Within r2SCAN, LiYSiO4 in Pnma is found to have a hull distance of 16 meV atom⁻¹, a cohesive energy Ec of 6.36 eV atom⁻¹ and a mass density of 3.73 g/cm3. Within r2SCAN, RhSbP in P21/c is found to have a hull distance of 0.0 meV atom⁻¹, a cohesive energy Ec of 4.42 eV atom⁻¹, a mass density of 7.65 g/cm3 and a formation energy with SOC of -0.623 eV atom⁻¹. Within r²SCAN+rVV10, C24H26Co in P-1 is found to have a hull distance of 123 meV atom⁻¹, a cohesive energy Ec of 4.96 eV atom⁻¹ and a mass density of 1.35 g/cm3. Within r2SCAN, RbDyMo2O8 in P-3m1 (remark: 4f levels left out) is found to have a hull distance of 33 meV atom⁻¹ and a mass density of 3.96 g/cm3.